First-principles data

Compound & Symmetry & Method & Rigidity modulus [GPa] & Young's modulus (Y) [GPa] \\
\hline
orthorhombic Ba3 O1 Si1 & #62 & r2SCAN & 22 & 56 \\